Hg2MnF6 (C2/m) by r²SCAN+U+rVV10 → energy of formation -1.98 eV/atom
InSbO4 (P2/c, #13) by DFT-r2SCAN → energy of formation -1.71 eV/atom
Cs3Y2USe6 (C2/m, #12) by r²SCAN+rVV10 → energy of formation -1.90 eV/atom
Cs2PtBr2Cl4 (I4/mmm) by r²SCAN+rVV10 → energy of formation -1.47 eV/atom
EuNH (Pnma, #62) by DFT-r2SCAN → energy of formation -0.86 eV/atom
FeAg2 (Pnma, #62) by MACE-MPA-0 (machine-learned potential) → energy of formation 0.28 eV/atom
Ti3Se2S4 (C2/m, #12) by MACE-MPA-0 (machine-learned potential) (remark: doubtful: it includes the strain energy of another functional's geometry) → energy of formation -1.23 eV/atom
Zn2In2O5 (R3m, #160) by DFT-r2SCAN → energy of formation -1.66 eV/atom
BaSr2S3 (Immm, #71) by r²SCAN+rVV10 → energy of formation -2.46 eV/atom
Ba2CaTe2 (P4/mbm) by r²SCAN+rVV10 → energy of formation -1.62 eV/atom
Mo2P3 (C2/m, #12) by DFT-PBEsol → energy of formation -0.60 eV/atom
Sc4AsP2Te (Cmmm, #65) by DFT-HSE06 → energy of formation -1.57 eV/atom
NbTe5 (P21/m, #11) by r²SCAN+D4 → energy of formation -0.26 eV/atom
VAu (C2/m) by DFT-r2SCAN → energy of formation -0.04 eV/atom
Sr6CuBi2 (P-62m, #189) by r²SCAN+rVV10 → energy of formation -0.57 eV/atom
AgInZnGeTe4 (I-4, #82) by DFT-PBEsol → energy of formation -0.13 eV/atom